DFT results

monoclinic AgCl4F (C2/c) was studied in r2SCAN+rVV10, where its electric field gradient Vzz at Ag equals 7.22 ×10²¹ V/m², its EFG asymmetry parameter η at the Ag site equals 0.96, its electric field gradient Vzz at F equals -5.62 ×10²¹ V/m² and its EFG asymmetry parameter η at the F site equals 0.60. Within r2SCAN+rVV10, monoclinic Ba6SbI5 (C2/m) is found to have an electric field gradient Vzz at Sb of 0.56 ×10²¹ V/m², an EFG asymmetry parameter η at the Sb site of 0.35, a magnitude of e²qQ/h at the Sb site of 7.33 MHz and a Sb NQR frequency ν_NQR (highest line) of 2.15 MHz. orthorhombic NbNa7P4 (Pmn2_1) was studied in DFT (r2SCAN), where its electric field gradient Vzz at Nb equals 0.81 ×10²¹ V/m², its EFG asymmetry parameter η at the Nb site equals 0.36, its magnitude of e²qQ/h at the Nb site equals 6.24 MHz and its Nb NQR frequency ν_NQR (highest line) equals 1.03 MHz. Within r2SCAN+rVV10, monoclinic TiInMnTe3 (P2_1/m) is found to have an electric field gradient Vzz at Mn of 2.96 ×10²¹ V/m², an EFG asymmetry parameter η at the Mn site of 0.04, a magnitude of e²qQ/h at the Mn site of 23.6 MHz, a Mn NQR frequency ν_NQR (highest line) of 7.08 MHz, an electric field gradient Vzz at In of 1.74 ×10²¹ V/m² and an EFG asymmetry parameter η at the In site of 0.84. monoclinic AgCa2Ge2 (C2/m) was studied in DFT (r2SCAN), where its electric field gradient Vzz at Ag equals 7.85 ×10²¹ V/m² and its EFG asymmetry parameter η at the Ag site equals 0.47. monoclinic Au6PdHf2 (C2/m) was studied in DFT (r2SCAN), where its electric field gradient Vzz at Pd equals -9.22 ×10²¹ V/m² and its EFG asymmetry parameter η at the Pd site equals 0.30. Within DFT (r2SCAN), monoclinic RhNiFe4 (C2/m) is found to have an electric field gradient Vzz at Ni of 3.49 ×10²¹ V/m², an EFG asymmetry parameter η at the Ni site of 0.13, a magnitude of e²qQ/h at the Ni site of 13.7 MHz, a Ni NQR frequency ν_NQR (highest line) of 6.85 MHz, an electric field gradient Vzz at Rh of 1.22 ×10²¹ V/m² and an EFG asymmetry parameter η at the Rh site of 0.61. Within r2SCAN+rVV10, tetragonal Bi5In4Sr5 (P4nc) is found to have an electric field gradient Vzz at In of 11.9 ×10²¹ V/m², an EFG asymmetry parameter η at the In site of 0.33, a magnitude of e²qQ/h at the In site of 222 MHz and an In NQR frequency ν_NQR (highest line) of 36.6 MHz. Ho3CrB7 (Cmcm) was studied in DFT (r2SCAN), where its electric field gradient Vzz at Cr equals 1.60 ×10²¹ V/m², its EFG asymmetry parameter η at the Cr site equals 0.20, its magnitude of e²qQ/h at the Cr site equals 5.82 MHz and its Cr NQR frequency ν_NQR (highest line) equals 2.93 MHz. Within DFT (r2SCAN), tetragonal Al2CuMn (P4/mmm) is found to have an electric field gradient Vzz at Mn of -0.35 ×10²¹ V/m², an EFG asymmetry parameter η at the Mn site of 0.00, a magnitude of e²qQ/h at the Mn site of 2.77 MHz, a Mn NQR frequency ν_NQR (highest line) of 0.830 MHz, an electric field gradient Vzz at Cu of 3.16 ×10²¹ V/m² and an EFG asymmetry parameter η at the Cu site of 0.00. Within DFT (r2SCAN), monoclinic IrZrSc3 (C2/m) is found to have an electric field gradient Vzz at Zr of -4.09 ×10²¹ V/m², an EFG asymmetry parameter η at the Zr site of 0.47, a magnitude of e²qQ/h at the Zr site of 17.4 MHz and a Zr NQR frequency ν_NQR (highest line) of 5.02 MHz. tetragonal AlPt6Y (P4/mmm) was studied in DFT (r2SCAN), where its electric field gradient Vzz at Y equals 0.75 ×10²¹ V/m², its EFG asymmetry parameter η at the Y site equals 0.00, its electric field gradient Vzz at Al equals -0.47 ×10²¹ V/m², its EFG asymmetry parameter η at the Al site equals 0.00, its magnitude of e²qQ/h at the Al site equals 1.67 MHz and its Al NQR frequency ν_NQR (highest line) equals 0.502 MHz.